{"formula": "face-centered cubic zirconium", "xc": "SCAN", "volume of the unit cell (4 atoms) [Å³]": 92.49}
{"formula": "Al3PtSn2Y3", "sg": "P-62m", "xc": "PBEsol", "cell volume (9 atoms) [Å³]": 192.2}
{"formula": "CrNb5", "sg": "Cmmm", "xc": "HSE06", "volume of the unit cell [Å³]": 201.7, "number of atoms in the cell": 12}
{"formula": "Sr2Au4InGe3", "sg": "P-4m2", "xc": "r2SCAN", "volume of the conventional unit cell (Z = 1) [Å³]": 222.4}
{"formula": "Au4Pt", "sg": "I4/m", "xc": "LDA", "cell volume (10 atoms) [Å³]": 162.5}
{"formula": "AlGaO3", "sg": "Cm", "xc": "SevenNet-l3i5 (machine-learned potential)", "cell volume V [Å³]": 206.1, "number of atoms in the cell": 20}
{"formula": "Mo3S6Se2W", "sg": "Pm", "xc": "r2SCAN+D3(BJ)", "conventional cell volume [Å³]": 222.6, "number of atoms in the cell": 12, "volume per atom [Å³]": 18.55}
{"formula": "beta-germanium(IV) selenide", "sg": "P21/c", "xc": "r2SCAN+rVV10", "volume of the unit cell (Z = 16) [Å³]": 1411}
{"formula": "GeIr4La2Pb3", "sg": "P-4m2", "xc": "r2SCAN", "unit-cell volume [Å³]": 223.5, "number of atoms in the cell": 10}
{"formula": "HfPt2S8Sn", "sg": "C2/m", "xc": "PET-OMAD-S+D3(BJ) (machine-learned potential)", "volume of the unit cell (24 atoms) [Å³]": 471.0}
{"formula": "Ga6K3Na", "sg": "I4mm", "xc": "r2SCAN", "unit cell volume [Å³]": 524.0, "number of formula units Z": 2}
{"formula": "BiO3Ra", "sg": "R-3", "xc": "LAK", "volume of the unit cell (hexagonal axes, Z = 6) [Å³]": 530.4, "volume per atom [Å³]": 17.68}
{"formula": "magnesia (MgO)", "sg": "Fm-3m", "xc": "LDA", "volume of the conventional unit cell (Z = 4) [Å³]": 73.38, "volume per atom [Å³]": 9.172}
{"formula": "LaPb3Rh", "sg": "I4mm", "xc": "WC", "conventional cell volume (10 atoms) [Å³]": 270.1, "volume per atom [Å³]": 27.01}
{"formula": "Ag2BaGa", "sg": "R-3m", "xc": "PET-OMAD-S (machine-learned potential)", "cell volume V (hexagonal axes) [Å³]": 305.5, "number of atoms in the cell": 12}
{"formula": "MoS3SeTi", "sg": "Cm", "xc": "r2SCAN+rVV10", "cell volume (Z = 2) [Å³]": 229.1}